Y3CuGe3 (space group Imm2) by DFT (r2SCAN) → density 6.04 g cm⁻³, decomposition energy ΔEd (compound minus competing phases) 61 meV atom⁻¹, cohesive energy per atom 4.81 eV/atom, electronic DOS g(EF) 0.50 per eV per atom
Nb4VB6 (space group Cmmm) by DFT (r2SCAN) → Im ε_inter at ħω = 3 eV 15, Im ε_inter at ħω = 5 eV 13
BaY2F8 (space group I-42m) by DFT (r2SCAN) → Vzz at the Ba nucleus 4.41 ×10²¹ V/m², EFG asymmetry (Ba) 0.00, Ba quadrupolar coupling constant CQ (absolute value) 25.2 MHz, highest ν_NQR(Ba) 12.6 MHz, Vzz at the Y nucleus 5.08 ×10²¹ V/m², EFG asymmetry (Y) 0.94
Ge0.38Se0.54S0.08 glass by r2SCAN+rVV10 (remark: a learned potential made the glass) → density 4.247 g cm⁻³, modulus of elasticity 22.646 GPa, average coordination number Z 2.733, mean bond length ⟨d⟩ 2.381 Å, ΔEf -0.199 eV/atom
CsNaHgO2 (space group I4mm) by TASK → harmonic average of the effective mass of holes over crystal directions 1.717 m_0
Y4C5(010)/ZrSe3(001) by r2SCAN+rVV10 → closest atomic contact across the interface 2.77 Å, dipole-induced potential shift at the interface -1.65 eV
LaRuBN (space group P4/nmm) by DFT (r2SCAN) → Im ε_inter at ħω = 3 eV 12, Im ε_inter at ħω = 5 eV 6.0
Ba2NF (space group R-3m) by diffusion Monte Carlo on cohesion (with LDA's fixed nodes) → diffusion Monte Carlo cohesive energy 4.31 eV/atom